r2SCAN meta-GGA predicts that monoclinic TlBaSrYCu2O7 [Pm, no. 6] has an absolute local spin moment on Cu including SOC of 0.49 μB. r2SCAN meta-GGA predicts that tetragonal Ir2MnAl [P4/mmm, no. 123] has an absolute local spin moment on Mn including SOC of 3.82 μB. r2SCAN meta-GGA predicts that MgVSn4 [I4/mcm] has an absolute local spin moment on V including SOC of 2.34 μB and a total ms (with SOC) of 2.69 μB per formula unit. r2SCAN+rVV10 predicts that rhombohedral UHIBr [R3m, no. 160] has an absolute local spin moment on U including SOC of 2.21 μB. r2SCAN+U gives triclinic RaMnP2O7 [P-1, no. 2] an absolute local spin moment on Mn including SOC of 4.18 μB. r2SCAN meta-GGA predicts that tetragonal ScTaFe2 [P4/mmm, no. 123] has an absolute local spin moment on Fe including SOC of 0.78 μB. r2SCAN meta-GGA gives tetragonal CeAg2UO2Se2 [P4mm, no. 99] an absolute local spin moment on Ce including SOC of 0.96 μB, an absolute local spin moment on U including SOC of 2.07 μB and a total ms (with SOC) of 3.82 μB per formula unit. r2SCAN+U+rVV10 gives CsSrTiI6 [P1] an absolute local spin moment on Ti including SOC of 0.97 μB and a total ms (with SOC) of 1.00 μB per formula unit.